Simulation summary

formula  space group  functional  result
NaRaSF  P4/nmm  r2SCAN  mass density 5.20 g cm⁻³; E_compound − E_competing phases 40 meV per atom; cohesive energy 4.16 eV/atom
zirconium telluride (Zr₅Te₄)  I4/m  PBE  mass density 7.02 g cm⁻³; E_compound − E_competing phases -41 meV per atom; cohesive energy 5.38 eV/atom; density of states at the Fermi energy 0.67 per eV per atom
Mg-Tl-Bi compound MgTlBi  Pnma  r²SCAN+rVV10  mass density 8.11 g cm⁻³; E_compound − E_competing phases -13 meV per atom; cohesive energy 2.44 eV/atom
lithium magnesium cobalt oxide (LiMgCo₂O₄)  P2/m  r²SCAN+U  mass density 4.83 g cm⁻³
La-Cu-Zn-Sn compound La₃CuZn₂Sn₃  P6̄2m  r2SCAN  mass density 6.83 g cm⁻³; cohesive energy 3.85 eV/atom; density of states at the Fermi energy 0.61 per eV per atom
Cs5GdO4  I-4  r2SCAN  mass density 4.32 g cm⁻³; E_compound − E_competing phases 64 meV per atom; cohesive energy 3.61 eV/atom
LiAcBi2Te  P4/nmm  LDA  mass density 8.92 g cm⁻³; density of states at the Fermi energy 0.41 per eV per atom
molybdenum hydride (Mo₉H₁₁)  R3̄m  r2SCAN  mass density 8.85 g cm⁻³; E_compound − E_competing phases 25 meV per atom; cohesive energy 3.79 eV/atom; density of states at the Fermi energy 0.34 per eV per atom